DFT results

compound	symmetry	theory	remark	result	measured
Cs2Si(OH)6	R-3	DFT (r2SCAN)	-	energy above hull 75 meV/atom; cohesive energy 4.07 eV/atom; density 3.49 g/cm³	-
C18H16	P21/c	r²SCAN+rVV10	-	energy above hull 165 meV/atom; cohesive energy 5.17 eV/atom; density 1.25 g/cm³	-
anti-PbCl2-type Rb2S	-	r²SCAN+rVV10	-	energy above hull 0.0 meV/atom; cohesive energy 2.81 eV/atom; density 3.30 g/cm³	Rb2S (Fm-3m): cohesive energy = 2.75 eV per atom (heats of formation), density = 2.9 g/cm³
Pt2SeS3	C2/m	r²SCAN+rVV10	-	energy above hull 17 meV/atom; cohesive energy 4.46 eV/atom; density 7.56 g/cm³; formation energy with spin-orbit coupling -0.428 eV/atom	-
Ti2Ni2InBi	I-42d	DFT (r2SCAN)	-	energy above hull 0.0 meV/atom; cohesive energy 4.27 eV/atom; density 8.35 g/cm³; formation energy with spin-orbit coupling -0.352 eV/atom	-
SrCuMg30O32	P4/mmm	r²SCAN+U	-	energy above hull 47 meV/atom; density 3.77 g/cm³	-
TlBiMgBr6	P-31c	r²SCAN+rVV10	-	energy above hull 34 meV/atom; cohesive energy 2.86 eV/atom; density 4.93 g/cm³; formation energy with spin-orbit coupling -1.065 eV/atom	-
Ca2Sb2O5	Pnma	DFT (r2SCAN)	-	energy above hull 0.0 meV/atom; cohesive energy 4.93 eV/atom; density 4.55 g/cm³; formation energy with spin-orbit coupling -2.316 eV/atom	-
CsHg2InCl4	P1	r²SCAN+rVV10	-	energy above hull 134 meV/atom; cohesive energy 2.51 eV/atom; density 5.13 g/cm³; formation energy with spin-orbit coupling -1.221 eV/atom	-
MgSc2VO6	P1	r²SCAN+U	-	energy above hull 49 meV/atom; density 4.03 g/cm³	-
Cs2CeBi2Se6	C2/m	r²SCAN+rVV10	-	energy above hull 17 meV/atom; cohesive energy 3.65 eV/atom; density 5.47 g/cm³; formation energy with spin-orbit coupling -1.127 eV/atom	-
Rb2NdPuTe4	P2/m	r²SCAN+rVV10	4f levels left out	energy above hull 0.0 meV/atom; density 5.73 g/cm³; net moment without 4f moments 0.00 μB per formula unit	-
Li3NiMn3O8	P-1	r²SCAN+U	-	energy above hull 41 meV/atom; density 4.40 g/cm³	-
CaLa2Ru	P21/m	DFT (r2SCAN)	-	energy above hull 39 meV/atom; cohesive energy 4.26 eV/atom; density 5.08 g/cm³	-
NaIn2WF8	C2/m	r²SCAN+U	-	energy above hull 181 meV/atom; density 5.17 g/cm³	-
RbNbI6	C2/c	r²SCAN+rVV10	-	energy above hull 0.0 meV/atom; cohesive energy 2.87 eV/atom; density 4.97 g/cm³; formation energy with spin-orbit coupling -0.818 eV/atom	-
Fr2InGaCl6	Fm-3m	r²SCAN+rVV10	-	energy above hull 40 meV/atom; density 4.55 g/cm³; formation energy with spin-orbit coupling -1.739 eV/atom	-
GeO2	Fddd	DFT (r2SCAN)	-	energy above hull 132 meV/atom; cohesive energy 4.87 eV/atom; density 3.52 g/cm³	GeO2 (phase not stated): cohesive energy = 5.01 eV per atom (heats of formation), density = 4.25 g/cm³
Ca2HfSnO6	P21/c	DFT (r2SCAN)	-	energy above hull 0.0 meV/atom; cohesive energy 6.17 eV/atom; density 6.27 g/cm³; formation energy with spin-orbit coupling -3.079 eV/atom	-
rutile-type MnF2	-	r²SCAN+U	-	energy above hull 0.0 meV/atom; density 3.89 g/cm³	density = 3.98 g/cm³ (single crystal)
PrTmS3	P21/m	DFT (r2SCAN)	4f levels left out	energy above hull 8 meV/atom; density 5.86 g/cm³	-
KAg(NO3)2	P21/c	DFT (r2SCAN)	-	energy above hull 0.0 meV/atom; cohesive energy 3.72 eV/atom; density 3.28 g/cm³	KAg(NO3)2 (monoclinic): density = 3.219 g/cm³
Eu(SO4)F	Pnma	DFT (r2SCAN)	-	energy above hull 0.0 meV/atom; cohesive energy 4.95 eV/atom; density 4.55 g/cm³	-
Cs2LiMo3F12	R-3m	r²SCAN+U	-	energy above hull 10 meV/atom; density 4.25 g/cm³	-